Task: estimate the DFT (PBEsol) result for CoRhAl₆ (R3m).
Answer: unit cell volume (hexagonal axes) 353.7 Å³ and number of atoms in the cell 24

Task: estimate the r2SCAN meta-GGA result for Cs2Pt (P63/mmc).
Answer: unit cell volume 228.2 Å³, number of atoms in the cell 6 and volume per atom 38.03 Å³

Task: estimate the r2SCAN meta-GGA result for La₂Au₅Zn₅ (Pmmm).
Answer: unit cell volume 233.5 Å³, number of atoms in the cell 12 and volume per atom 19.46 Å³

Q: What does PET-OMat-S (machine-learned potential) give for NiCo₂Si (Fm3̄m)?
A: The unit cell volume is 170.8 Å³ and the number of atoms in the cell is 16.

Q: What does DFT (PBE) give for β-quartz GeO2 (P6222)?
A: The unit cell volume is 151.5 Å³ and the number of formula units Z is 3.

Task: estimate the optB86b-vdW result for γ-trisilicon tetranitride (Fd3̄m).
Answer: unit cell volume (56 atoms) 469.5 Å³

Task: estimate the r²SCAN+D4 result for BSe (boron monoselenide) (P3̄m1).
Answer: unit cell volume (Z = 2) 66.08 Å³ and volume per atom 16.52 Å³

Q: What does DFT (PBEsol) give for VPd (P4/mmm)?
A: The unit cell volume (2 atoms) is 27.25 Å³.

Task: estimate the HSE06 hybrid DFT result for MnS (manganous sulfide) (I4̄m2).
Answer: unit cell volume 88.89 Å³, number of atoms in the cell 4 and volume per atom 22.22 Å³

Task: estimate the PET-MAD-S 1.6 (machine-learned potential) result for La₃O₄At (P4/mmm).
Answer: unit cell volume 170.3 Å³, number of atoms in the cell 8 and volume per atom 21.29 Å³

Q: What does r2SCAN meta-GGA give for Cs3Ca7Cl2F15 (Cmmm)?
A: The unit cell volume (108 atoms) is 1917 Å³.

Task: estimate the r2SCAN meta-GGA result for HfMo2 (P63/mmc).
Answer: unit cell volume 215.5 Å³ and number of formula units Z 4